First-principles data

formula  space group  case  theory  remark  result
wurtzite BeO  P63mc  B on Be's site next to a vacancy of Be  DFT-HSE06  shallow levels aren't counted  q_max (most positive stable charge) 2 e
Ti₂MnCoRh₂Al₂  P-4m2, no. 115  -  DFT-r2SCAN  -  elastic constant C11 288 GPa; elastic constant C12 58.8 GPa; elastic constant C13 119 GPa; elastic constant C33 173 GPa; elastic constant C44 116 GPa; elastic constant C66 54.8 GPa
ZrAsSe  Immm  -  DFT-r2SCAN  -  zirconium electric field gradient (Vzz) -3.13 ×10²¹ V/m²; EFG asymmetry parameter η at the Zr site 0.46; Zr quadrupolar coupling magnitude 13.3 MHz; frequency of the uppermost Zr NQR line 3.84 MHz; arsenic electric field gradient (Vzz) 21.1 ×10²¹ V/m²; EFG asymmetry parameter η at the As site 0.38
Sr(PF₆)F  P-1, no. 2  hole carriers  r2SCAN + SOC  -  peak τ-scaled power factor σS²/τ at 300 K 11 ×10¹⁰ W/(m K² s); peak τ-scaled power factor σS²/τ at 600 K 12 ×10¹⁰ W/(m K² s); peak τ-scaled power factor σS²/τ at 900 K 13 ×10¹⁰ W/(m K² s)
InGa₂Sb₃  Cc, no. 9  -  HSE06+D3  -  mean atomic volume 29.4 A^3/atom
Ho₃ReB₇  Cmcm, no. 63  -  DFT-r2SCAN  -  Ho-5d N(EF) per eV per Ho atom 0.32; Re-5d N(EF) per eV per Re atom 1.44; B-2p N(EF) per eV per B atom 0.11
AcTiAsO₂  Cmcm, no. 63  at 300 K  DFT-r2SCAN  metallic, and in good metals electrons carry most of the heat; the lattice part leaves out scattering by electrons, so may be too high  phonon thermal conductivity along the a axis 3.9 W/(m·K); lattice thermal conductivity κl in the b direction 3.5 W/(m·K); lattice thermal conductivity along [001] 3.7 W/(m·K)
Sr₂Zn₅Al₃  P-4m2, no. 115  -  DFT-r2SCAN  metallic, and in good metals electrons carry most of the heat  B/G 1.95; longitudinal wave velocity 4.53 km s⁻¹; vt 2.50 km s⁻¹; average acoustic velocity 2.79 km s⁻¹; T_Debye 302 K; minimum lattice thermal conductivity κ_min 0.70 W/(m·K)
BaZrN₂  P4/nmm, no. 129  C-on-N substitution, site 2a at 0.75 0.25 0  DFT-HSE06  -  (-1/0) acceptor level above the valence band 0.47 eV; (-1/0) acceptor level below the conduction band 1.60 eV
BaLaNiRuO₆  I-4, no. 82  -  r2SCAN+U  -  energy separation to the next valence band of the same spin 0.01 eV
ordered BaZnGe₀.₅Sn₀.₅  P-6m2, no. 187  -  DFT-PBEsol  -  elastic stiffness constant C33 59.90 GPa; elastic stiffness constant C44 27.43 GPa; direction-averaged ωp 2.116 eV; basal-plane Drude plasma energy ħω_p 2.476 eV; product of resistivity and electron mean free path, averaged over directions 52.46 10⁻¹⁶ Ω m²; ρ0λ within the basal plane 40.19 10⁻¹⁶ Ω m²
K₃GaS₃  P2₁/c, no. 14  -  r2SCAN+rVV10  -  occupied S 3p band centre relative to the VBM -1.09 eV
CaCoSi(100) surface  P4/nmm, no. 129  5.8 Å film  DFT-r2SCAN  -  computed bandgap energy 0.00 eV
MgHg₂Te₃  Cmc2₁, no. 36  Te vacancy, site 8b at 0.16 0.33 0.87, in the growth that favours it most  r2SCAN+rVV10 with HSE06 band edges  further charges may be stable  defect formation energy ΔHD,q (q = +2, EF = EV) 0.52 eV; defect formation energy ΔHD,q (q = 0, EF = EV) 1.31 eV
Rb₂TlNpBr₆  P2₁/c, no. 14  -  r2SCAN+rVV10  -  magnetic polarization J 0.12 T
CoMn₃  P4/nmm, no. 129  -  optB88-vdW  doubtful  net magnetization 0.01 μB per atom